Crystal; Space group; Case; Theory; Remark; (+2/0) transition level above the valence band [eV]; (+2/0) transition level below the conduction band [eV]
Ag2Ga2Te3Se; No. 5; gallium-on-silver antisite; hybrid DFT (HSE06); further charges may be stable; 0.77; 0.49